LAK predicts that rhombohedral ordered Ge1.5Si1.5N4 (R3, rhombohedral) has a computed smallest direct gap of 4.077 eV.
r²SCAN+rVV10 predicts that tetragonal lanthanum ruthenium antimonide (LaRuSb2) (P4/nmm, tetragonal) has an electric field gradient V_zz at La of -6.43 ×10²¹ V/m², a quadrupole asymmetry parameter for lanthanum of 0.00, an abs(C_Q) for La of 32.0 MHz, a frequency of the uppermost La NQR line of 6.86 MHz, an electric field gradient V_zz at Ru of 0.05 ×10²¹ V/m² and a quadrupole asymmetry parameter for ruthenium of 0.00.
r²SCAN+rVV10 predicts that triclinic C2H4N8O6 (P-1, triclinic) has an elastic stiffness constant C45 of 3.0 GPa, an elastic stiffness constant C46 of 1.8 GPa and an elastic stiffness constant C56 of 3.2 GPa.
DFT-HSE06 predicts that orthorhombic Cu-Co compound CuCo5 (Cmmm, orthorhombic) (+2.25% (100) biaxial strain, out-of-plane dimension fixed) (remark: doubtful: the cells may be in different spin or electronic states, so their differences needn't come from the stated change) has a density of states within about 0.2 eV of the Fermi energy of 0.311 states/eV per atom, a spin polarization near E_F of -36.82 % and a highest spin moment of any atom of 2.141 μ_B.
r²SCAN+rVV10 predicts that tetragonal Pm-Ag-Ga compound PmAgGa3 (I-4m2, tetragonal) has an elongation of the Wulff shape of 1, an equilibrium crystal shape (ECS) flatness of 1.06, a fraction of the Wulff shape covered by the predominant {hkl} family of 39 %, a surface energy weighted by Wulff facet area fractions of 1.29 J m-2, a formation energy of a 5 nm nanoparticle of -0.353 eV atom⁻¹ and an equilibrium crystal shape (ECS) sphericity Ψ of 0.95.
DFT-r2SCAN predicts that CaMo6S8 (R-3) has a reflectance at a wavelength of 450 nm of 38 %, a reflectance at a wavelength of 550 nm of 47 %, a reflectance at a wavelength of 633 nm of 42 % and a reflectance at a wavelength of 650 nm of 41 %.
r²SCAN+rVV10 predicts that triclinic C10H10O2 (P-1, triclinic) has a Pugh's ratio B/G of 2.13, a speed of longitudinal sound waves of 4.29 km/s, a transverse speed of sound of 2.30 km/s, a mean sound velocity v_m of 2.57 km/s, a Debye temperature of 369 K and a minimum lattice thermal conductivity of 1.1 W/(m K).
DFT-r2SCAN gives monoclinic Y-Mg-Ag compound YMg3Ag (P2_1/m, monoclinic) a minimum magnesium–silver bond distance d_min of 2.78 Å and a minimum yttrium–silver bond distance d_min of 3.04 Å.
r²SCAN+U gives monoclinic samarium nickel titanium oxide (Sm2NiTiO6) (P2_1/c, monoclinic) (remark: 4f moments left out) a maximum atomic magnetic moment μ_max of 1.64 μ_B, a μ_0M of 0.00 T and a min(E_non-FM) − E_FM of -63.7 meV per magnetic atom.
DFT-r2SCAN predicts that V_Pd⁰ in tetragonal Nb-Pd-Cu compound NbPd9Cu2 (P4/mmm, tetragonal) (2e site (0, 0.5, 0.5), under Pd-rich conditions) has a defect formation energy (no ionic relaxation) of 1.40 eV and a Δμ_tot of 0.0 μ_B.
DFT-HSE06 predicts that stannite CuZn2GaS4 (temperature: 300) has a c-axis lattice thermal conductivity at 300 K from the Boltzmann transport equation with HSE06 of 15.42 W/(m K).
r²SCAN with independent particles and HSE06's gap predicts that rhombohedral yttrium vanadium oxide (Y3VO6) (R-3, rhombohedral) has an Abbe's number of 35.0, a spread of the absorption onset energy E_onset between polarisations of 0.04 eV, an ε_∞ (IPA) of 3.62, a theoretical maximum solar cell efficiency for a film 30 nm thick of 0.4 % and an α at λ = 589 nm of 0.00 per μm.